Simulation summary

Q: What does DFT (r2SCAN) give for a neutral Mg vacancy in AgMg2GaS4 (space group I-42m) (Mg-rich)?
A: The formation energy before geometry optimization is 6.03 eV and the ΔM_tot is 2 Bohr magnetons.

Q: What does DFT (r2SCAN) give for a neutral Y vacancy in Y2FeIr4Ge3 (space group P-4m2, No. 115) (μ_Y at the Y-rich limit)?
A: The formation energy before geometry optimization is 4.50 eV and the ΔM_tot is 0.0 Bohr magnetons.

Q: What does DFT (r2SCAN) give for a neutral O vacancy in Al4GeO8 (space group C2/m, No. 12) (O-rich chemical potentials, position 4i, (x, y, z) = (0.17, 0, 0.22))?
A: The formation energy before geometry optimization is 6.51 eV and the ΔM_tot is 0.0 Bohr magnetons.

Q: What does DFT (r2SCAN) give for a neutral Ti vacancy in TiV8 (space group C2/m) (Ti-rich)?
A: The formation energy before geometry optimization is 3.11 eV and the ΔM_tot is 0.0 Bohr magnetons.

Q: What does DFT (r2SCAN) give for a neutral H vacancy in Mg3ReH7 (space group P63/mmc) (site 2c at 1/3 2/3 0.25, H-rich) (remark: Another defect let the crystal relax to a form that is 2 meV per atom lower, so the crystal is unstable at 0 K, and these numbers are for the undistorted form)?
A: The formation energy before geometry optimization is 1.27 eV and the ΔM_tot is 1 Bohr magnetons.

Task: estimate the DFT (r2SCAN) result for a neutral Mg vacancy in Ag2MgSnS4 (space group P-42m, No. 111) (μ_Mg at the Mg-rich limit).
Answer: formation energy before geometry optimization 5.24 eV and ΔM_tot 0.0 Bohr magnetons

Task: estimate the DFT (r2SCAN) result for a neutral Co vacancy in CoRu (space group Pmma, No. 51) (μ_Co at the Co-rich limit).
Answer: formation energy before geometry optimization 1.87 eV and ΔM_tot 2.1 Bohr magnetons

Task: estimate the DFT (r2SCAN) result for a neutral C vacancy in monoclinic Nb6C5 (space group C2/m) (site 2a at 0 0 0, C-rich).
Answer: formation energy before geometry optimization 1.39 eV and ΔM_tot 0.0 Bohr magnetons

Task: estimate the DFT (r2SCAN) result for a neutral P vacancy in Ag3P11 (space group Cm) (site 2a at 0.81 0 0.04, P-rich).
Answer: formation energy before geometry optimization 1.90 eV and ΔM_tot 1 Bohr magnetons

Q: What does r²SCAN+U give for a neutral Ba vacancy in BaYMn2O5 (space group P4/mmm, No. 123) (μ_Ba at the Ba-rich limit)?
A: The formation energy before geometry optimization is 6.42 eV and the ΔM_tot is 0.0 Bohr magnetons.

Task: estimate the DFT (r2SCAN) result for a neutral C vacancy in HoFeC2 (space group Amm2, No. 38) (μ_C at the C-rich limit).
Answer: formation energy before geometry optimization 1.57 eV and net magnetic moment change without the 4f contribution 0.7 Bohr magnetons

Task: estimate the DFT (r2SCAN) result for a neutral Ge vacancy in Ti4GeN2 (space group Cmcm, No. 63) (μ_Ge at the Ge-rich limit).
Answer: formation energy before geometry optimization 2.57 eV and ΔM_tot 0.0 Bohr magnetons

Task: estimate the DFT (r2SCAN) result for a neutral Ge vacancy in La2MnRh3Ge4 (space group P-4m2) (site 2g at 0 0.5 0.87, Ge-rich).
Answer: formation energy before geometry optimization 2.55 eV and ΔM_tot 0.0 Bohr magnetons

Task: estimate the DFT (r2SCAN) result for a neutral Fe vacancy in Fe6Ge5 (space group C2/m, No. 12) (Wyckoff position 4e at (0.25, 0.25, 0), Fe-rich limit).
Answer: formation energy before geometry optimization 0.74 eV and ΔM_tot -1.8 Bohr magnetons

Task: estimate the r²SCAN+rVV10 result for a neutral Te vacancy in K3Dy2YTe6 (space group C2/m, No. 12) (Te-rich chemical potentials, position 4i, (x, y, z) = (0.24, 0, 0.71)).
Answer: formation energy before geometry optimization 4.56 eV and net magnetic moment change without the 4f contribution 0.0 Bohr magnetons

Q: What does DFT (r2SCAN) give for a neutral O vacancy in Cu3WO6 (space group Pa-3, No. 205) (under oxygen-rich conditions, 24d position at fractional coordinates 0.09, 0.72, 0.7)?
A: The formation energy before geometry optimization is 3.69 eV and the ΔM_tot is 2 Bohr magnetons.

Q: What does DFT (r2SCAN) give for a neutral C vacancy in niobium tin carbide MAX phase (μ_C at the C-rich limit)?
A: The formation energy before geometry optimization is 2.19 eV and the ΔM_tot is 0.0 Bohr magnetons.

Q: What does DFT (r2SCAN) give for a neutral O vacancy in Ba3GeO5 (space group I4/mcm, No. 140) (Wyckoff position 16l (0.13, 0.63, 0.34), in the O-rich limit)?
A: The formation energy before geometry optimization is 4.79 eV and the ΔM_tot is 0.0 Bohr magnetons.